According to r2SCAN+rVV10, ZrMnSe4 (No. 12) has a Mn-projected ⟨ωph⟩ of 193 cm-1, a Zr-projected ⟨ωph⟩ of 136 cm-1 and a Se-projected ⟨ωph⟩ of 140 cm-1.

According to r²SCAN, perovskite GaLuO3 (No. 62) has a shear modulus of 96.0 GPa, a modulus of elasticity in tension of 249 GPa, a Poisson ratio of 0.30, a density of 9.12 g/cm^3, a bulk modulus (K) of 207 GPa and a universal elastic anisotropy index of 0.20. As measured, GaLuO3 (phase not stated) has a density of 8.8 g/cm³.

At the r2SCAN+rVV10 with HSE06 band edges level, monolayer PtTeSe stacked on monolayer MoO3 (remark: unreliable, as it has next to no gap) shows a conduction-band offset (PtTeSe minus MoO3) of 0.808 eV.

According to r²SCAN, Al4RuBa (No. 51) has a plasma frequency ωp of 3.65 eV, a root-mean-square Fermi velocity of 4.62 ×10⁵ m/s, an electrical resistivity times electron MFP of 18.6 ×10⁻¹⁶ Ω m², a smallest intraband plasma frequency of 2.15 eV, an ωp,max of 4.41 eV and a ρλ along the most favorable axis of 13.3 ×10⁻¹⁶ Ω m².

According to RPBE, Cu2Ni5V (No. 139) (remark: on (001)) has a double-layer capacitance (RPBE) of 16.8 μF/cm² and a PZC (RPBE) of -0.39 V.

At the r2SCAN+U level, PdCoF6 (No. 148) shows a Co-projected ⟨ωph⟩ of 222 cm-1, a Pd-projected ⟨ωph⟩ of 274 cm-1 and a F-projected ⟨ωph⟩ of 323 cm-1.

According to PBE0, N substituting for O neighboring Sn substituting for In (NO–SnIn) in IGZO (No. 10) (ordered alloy structure) (remark: N_O–Sn_In(+5) may not be converged) has a (5+/+) CTL above the VBM of 1.27 eV.

According to r²SCAN, Sr2La2O5 (Cmce) has a Pugh's ductility index (B/G) of 2.32, a compressional wave velocity of 5.29 km/s, a transverse sound velocity of 2.76 km/s, an average speed of sound of 3.09 km/s, a Debye temperature θD of 366 K and a minimum phonon thermal conductivity of 0.95 W/(m·K).

According to r²SCAN, BaC8 (No. 191) has an interband ε2 at 3 eV of 1.4 and an interband ε2 at 5 eV of 2.0.

At the r2SCAN+U level, Co3P4O16 (No. 14) shows an E_f of -1.71 eV atom⁻¹.

At the r2SCAN+U level, Ag3UBr2Cl6 (C2/m) shows an effective density of states for holes at T = 300 K of 1.1e+20 cm⁻³, a splitting between the top valence band and the next same-spin band of 0.02 eV and a separation of the valence-band edges of the two spin channels of 0.01 eV.

At the r²SCAN level, the (120) facet of silicon nitride (No. 74) shows a surface formation energy of 2.34 J m-2. When Si3N4 (phase not stated) is measured, the mean surface energy is 1.8 J/m² (clean powder surface).

At the PET-OMat-S+D3(BJ) (machine-learned potential) level, AsS2 (P21) shows a volume of 21.2 Å3/atom.

According to r²SCAN, Sn2NiY (No. 63) has a ρλ product along the least favorable axis of 25.8 ×10⁻¹⁶ Ω m².

According to r2SCAN+rVV10, La2SbP (No. 166) has a mean atoms-in-molecules (AIM) basin volume for La of 23.4 Å3, a mean atoms-in-molecules (AIM) basin volume for Sb of 42.8 Å3 and a mean atoms-in-molecules (AIM) basin volume for P of 34.5 Å3.

According to r2SCAN+U+rVV10, cesium titanium trichloride (No. 12) has a conduction-band density-of-states effective mass of 6.9 m0, a conduction band effective density of states Nc at 300 K of 4.6e+20 cm⁻³, an energy difference from the first conduction band to the next with the same spin of 0.00 eV, a hole effective mass of 28 m0, a density-of-states mass md* for holes of 10 m0 and an effective density of states for holes at T = 300 K of 8.5e+20 cm⁻³.